{"compound": "MoPt2", "space_group": "Immm", "method": "DFT-LDA", "electronic DOS in a window of about ±0.4 eV centered on the Fermi energy [states/eV per atom]": 0.597}
{"compound": "WN(101̄0) covered by LaOBr(001)", "method": "r2SCAN+rVV10", "remark": "an idealized interface; this method failed its lab check", "reciprocal of the relaxed-ion interface capacitance per unit area [m²/F]": 6.1, "additional equivalent oxide thickness (EOT) including ionic relaxation [Å]": 2.1}
{"compound": "MgInF₅", "space_group": "Immm", "method": "HSE06 hybrid DFT", "theoretical band gap [eV]": 6.1}
{"compound": "a-As₃₉Te₆₁", "method": "r2SCAN+rVV10", "remark": "a learned potential made the glass", "average As Born effective charge Z* [e]": 0.91, "average Te Born effective charge Z* [e]": -0.58}
{"compound": "AgPO₄", "space_group": "C2/c", "method": "r2SCAN meta-GGA", "r2SCAN electronic dielectric constant": 5.42}
{"compound": "KTaS₅", "space_group": "P2₁/c", "system": "P atom occupying a S lattice site (P_{S}), site 4e at 0.45 0.08 0.05", "method": "r2SCAN with HSE06 band edges", "emission bandwidth at room temperature for electron capture by a center of charge 0 [eV]": 0.46}
{"compound": "ReFeNi₂", "space_group": "P1̄", "method": "r2SCAN meta-GGA", "volume [Å^3/atom]": 12}
{"compound": "LaMnSbO₆", "space_group": "P312", "system": "-1% biaxial strain in the (10-10) plane", "method": "r2SCAN meta-GGA", "lowest ω_opt(Γ) (< 0 if imaginary) [1/cm]": 122.8}
{"compound": "Co3Ir", "space_group": "Pmmn", "method": "r2SCAN meta-GGA", "Bader partial charge averaged over Co sites [e]": 0.26, "Bader partial charge averaged over Ir sites [e]": -0.78}
{"compound": "HfPd₆Ge", "space_group": "Cmmm", "method": "r2SCAN meta-GGA", "modulus of rigidity (G) [GPa]": 61.5, "E [GPa]": 165, "Poisson coefficient": 0.35, "crystallographic density Dx [g/cm3]": 12, "modulus of hydrostatic compression [GPa]": 177, "universal anisotropy factor AU": 1.6}
{"compound": "Cs₂VO(P₂O₇)", "space_group": "Pnma", "method": "r2SCAN+U", "Js [T]": 0.050}
{"compound": "Sr2PtZn3Sn4", "space_group": "P-4m2", "method": "r2SCAN meta-GGA", "E_f [eV per atom]": -0.5}
{"compound": "Bi14O16(SeO4)5", "space_group": "C2", "system": "interstitial Bi", "method": "r2SCAN with HSE06 band edges", "ZPL of the conduction-band-to-defect transition (initial charge state +2) [eV]": 2.11, "lattice relaxation energy for electron capture by the +2 charge state [eV]": 1.61}
{"compound": "MnCo₃(114) surface", "space_group": "Immm", "method": "r2SCAN meta-GGA", "work function φ [eV]": 4.7}
{"compound": "Na5AsSe4Br2", "space_group": "Amm2", "method": "a fit to the RPA's screening (on r2SCAN's bands)", "inverse range of the dielectric screening [Å⁻¹]": 1.11}
{"compound": "ScRhCuSn", "space_group": "F-43m", "method": "r2SCAN meta-GGA", "DOS at EF [per eV per atom]": 0.48}
{"compound": "MgPd₄Cu₃", "space_group": "P4/mmm", "method": "r2SCAN meta-GGA", "optical dielectric constant (real part, 633 nm)": -9.3, "imaginary part of the dielectric constant at a wavelength of 633 nm": 20}
{"compound": "Pr₅Si₂O₈(SeO₃)₃F", "space_group": "P1̄", "method": "r2SCAN meta-GGA", "me* [m0]": 5.30}
{"compound": "Y₃InO₆", "space_group": "R3̄", "system": "Mg atom occupying an In lattice site (Mg_{In}), site 3a at 0 0 0", "method": "HSE06 hybrid DFT", "charge-state transition level (1−/1+) referenced to the VBM [eV]": 0.75, "charge-state transition level (1−/1+) under the CBM [eV]": 4.45}
{"compound": "CrCoAs₂", "space_group": "P3̄m1", "method": "r2SCAN meta-GGA", "absorptive part of the interband relative permittivity at 3 eV": 11, "absorptive part of the interband relative permittivity at 5 eV": 12}
{"compound": "Sr2Cu2TeO6Br2", "space_group": "P21/c", "method": "r2SCAN meta-GGA", "highest lattice vibrational frequency [1/cm]": 702, "⟨ωph⟩ [1/cm]": 289, "TD derived from the average phonon frequency [K]": 555, "maximum phonon gap [1/cm]": 28, "vibrational zero-point energy [meV per atom]": 53.8, "gravimetric heat capacity at constant volume (298 K) [J/g·K]": 0.388}
{"compound": "K₂Cr₂SiSe₆", "space_group": "C2/m", "method": "r2SCAN+rVV10", "volume [Å^3/atom]": 24}
{"compound": "Fe₂Si", "space_group": "Cmcm", "method": "r2SCAN with spin–orbit coupling", "magnetocrystalline anisotropy K [MJ/m³]": 0.88, "MAE [meV per magnetic atom]": 0.094, "anisotropy field [T]": 1.4, "hardness parameter κ": 0.67, "theoretical limit of the magnetic energy product (BH)_max [kJ/m³]": 485, "spin magnetization [T]": 1.56}
{"compound": "K₈Ba₃HgIr₄O₁₆", "space_group": "C2", "method": "r2SCANh", "remark": "the magnetic order is undecided", "largest local moment [μB]": 1.18, "Js [T]": 0.00, "energy of the lowest non-ferromagnetic order relative to the ferromagnetic state [meV per magnetic atom]": -1}